With DFT (r2SCAN), we obtain for zirconium hafnium titanium silicide (Zr2HfTiSi4) (space group #4) (m/n superlattice, m = 2, n = 2) an average volume per atom of 16.8 Å³ per atom. Calculations on intermetallic Be5Zr (space group #191) with rSCAN yield an average volume per atom of 10.4 Å³ per atom.